Computed values

- Pd17In4Se4 (space group I4/m), element: Pd: r²SCAN, initial state alone site-averaged Pd 3d5/2 BE (initial-state approximation) 335.23 eV, maximum Pd 3d5/2 BE difference between sites (initial-state estimate) 0.36 eV